Formula	Symmetry	Functional	Hull distance [meV per atom]	Cohesive energy [eV atom⁻¹]	N(E_F) [per eV per atom]	Unrenormalised electronic heat capacity coefficient [mJ/(mol K²)]	ρ_calc [g/cm3]
Y6Ru5In	Cmmm, orthorhombic	r2SCAN	31	5.24	0.38	10.8	7.77